[r2SCAN] tetragonal Pd2Pt (I4/mmm, #139): sizes of spin moments (with spin-orbit coupling, Pd) = 0.27 μB, sizes of spin moments (with spin-orbit coupling, Pt) = 0.24 μB, net spin moment (with spin-orbit coupling) = 0.75 μB per formula unit
[r²SCAN+rVV10] monoclinic Al2GeSiTe6 (Cm, #8): volume = 29.6 Å³/atom
[PBEsol] orthorhombic As2La4STe (Imma, #74): volume = 28.6 Å³/atom
[r²SCAN+D3(BJ)] rhombohedral PtS6SnTi (R3, #146), external pressure of 4 GPa: volume = 18.9 Å³/atom